zinkosite (anhydrous zinc sulfate) by DFT (r2SCAN) → cell volume V (24 atoms) 274.1 Å³
Ga2AlSe3 (P-1, triclinic) by DFT (LDA) → cell volume V 284.1 Å³, number of formula units Z 2
SnTl4Se3 (I4/mcm, tetragonal) by r2SCAN+rVV10 → cell volume V 889.0 Å³, number of formula units Z 4
ordered Ba0.25Ca0.75Te (Pm-3m, cubic) by DFT (r2SCAN) → cell volume V (8 atoms) 287.5 Å³
ZnPSeS2 (C2/m, monoclinic) by PET-OMAD-S+D3(BJ) (machine-learned potential) → cell volume V 382.6 Å³, number of atoms in the cell 20
plattnerite (lead(IV) oxide) by DFT (LDA) → cell volume V (Z = 2) 81.81 Å³, volume per atom 13.64 Å³
Be4Mn (R-3m, rhombohedral) by DFT (r2SCAN) → cell volume V (hexagonal axes, Z = 3) 131.7 Å³, volume per atom 8.780 Å³
In2Cu2TeS3 (C2, monoclinic) by PET-OMat-S (machine-learned potential) → cell volume V 381.2 Å³, number of formula units Z 2
RbOH·H2O (Cmc2_1, orthorhombic) by DFT-PBE → cell volume V (Z = 4) 296.4 Å³
tetragonal strontium zirconium oxide by hybrid DFT (HSE06) → cell volume V (Z = 4) 277.4 Å³
CdBaO2 (Pnma, orthorhombic) by r2SCAN+rVV10 → cell volume V (16 atoms) 266.7 Å³, volume per atom 16.67 Å³
InAl2P3 (I-4m2) by GFN1-xTB (tight binding) → cell volume V 277.0 Å³, number of formula units Z 2
HfZr35Ni11N12Po (P1) by DFT (r2SCAN) → cell volume V (60 atoms) 984.0 Å³
Zn12CdMg3S16 (I-43m, cubic) by DFT (r2SCAN) → cell volume V 1309 Å³, number of formula units Z 2, volume per atom 20.45 Å³
PbCa15O16 (Im-3m, cubic) by hybrid DFT (HSE06) → cell volume V 901.1 Å³, number of atoms in the cell 64
Zn3S2Se (Cm) by DFT (r2SCAN) → cell volume V 494.3 Å³, number of atoms in the cell 24